First-principles data

Within r2SCAN+U, rhombohedral VTcCl6 (R3) is found to have a magnetic moment per formula unit of 0.00 μB. Within r2SCAN+rVV10, CrBr2Cl (C2/m) (remark: the magnetic order is undecided) is found to have a magnetic moment per formula unit of 3.0 μB. LaAl2 (P6/mmm) was studied in r2SCAN meta-GGA, where its magnetic moment per formula unit equals 0.00 μB. orthorhombic NbCu4 (Immm) was studied in r2SCAN meta-GGA, where its magnetic moment per formula unit equals 0.00 μB. Within HSE06 hybrid DFT, trigonal CsCu3O2 (P-3m1) is found to have a magnetic moment per formula unit of 0.00 μB. tetragonal CaLa2MgCo (P4/mmm) was studied in r2SCAN meta-GGA, where its magnetic moment per formula unit equals 0.00 μB. hexagonal Ti3SiB4 (P63/mmc) was studied in r2SCAN meta-GGA, where its magnetic moment per formula unit equals 0.00 μB. cubic Pa3Si (Pm-3m) was studied in r2SCAN meta-GGA, where its magnetic moment per formula unit equals 0.00 μB. Within WC, cubic Ni3In (Pm-3m) is found to have a magnetic moment per formula unit of 0.70 μB. Within r2SCAN meta-GGA, rhombohedral Ba7Ir2O12 (R32) is found to have a magnetic moment per formula unit of 0.00 μB. Within r2SCAN+rVV10, PbB2O3F2 (Pba2) is found to have a magnetic moment per formula unit of 0.00 μB. tetragonal TaWTe (P4/nmm) was studied in r2SCAN+rVV10, where its magnetic moment per formula unit equals 0.00 μB.